CaCo$_4$O$_5$ (P2$_1$) | r2SCAN+U | density 4.61 g cm⁻³ | energy above the lowest-energy combination of other phases 37 meV atom⁻¹
Ac$_2$AlO$_6$Ti (Cmmm) | r2SCAN+U | density 8.45 g cm⁻³ | energy above the lowest-energy combination of other phases 17 meV atom⁻¹
AgSbSe$_3$Tl$_2$ (P2$_1$3) | r2SCAN+rVV10 | density 6.96 g cm⁻³ | energy above the lowest-energy combination of other phases 57 meV atom⁻¹ | E$_{coh}$ 2.98 eV per atom
InIr$_2$Ti$_2$ (P4/mbm) | r2SCAN | density 11.95 g cm⁻³ | energy above the lowest-energy combination of other phases 28 meV atom⁻¹ | E$_{coh}$ 5.96 eV per atom | density of states at the Fermi level 0.68 per eV per atom
Ca$_2$Pt (Pa-3) | PBE | density 5.15 g cm⁻³ | energy above the lowest-energy combination of other phases 56 meV atom⁻¹ | E$_{coh}$ 3.83 eV per atom | density of states at the Fermi level 0.41 per eV per atom
O$_4$SiW (C2/m) | PBEsol | density 8.14 g cm⁻³ | density of states at the Fermi level 0.07 per eV per atom
BiMnNa (P4/nmm) | r2SCAN | density 6.05 g cm⁻³ | energy above the lowest-energy combination of other phases -98 meV atom⁻¹ | E$_{coh}$ 2.55 eV per atom
CCe$_2$N$_4$ (P-3m1) | r2SCAN+rVV10 | density 5.52 g cm⁻³ | energy above the lowest-energy combination of other phases -73 meV atom⁻¹ | E$_{coh}$ 6.36 eV per atom
MnN$_2$W (Pbcm) | r2SCAN | density 10.91 g cm⁻³ | E$_{coh}$ 5.82 eV per atom
Cl$_6$Ga$_2$Hf (P-31m) | r2SCAN+rVV10 | density 3.39 g cm⁻³ | E$_{coh}$ 3.84 eV per atom
Co$_3$Si$_6$Zr (Cmcm), NSP calculation | PBE | density 5.33 g cm⁻³ | E$_{coh}$ 5.42 eV per atom | density of states at the Fermi level 0.38 per eV per atom
La$_2$LiRh$_2$ (P4/mbm) | r2SCAN+rVV10 | density 7.20 g cm⁻³ | energy above the lowest-energy combination of other phases 117 meV atom⁻¹ | E$_{coh}$ 4.85 eV per atom | density of states at the Fermi level 0.56 per eV per atom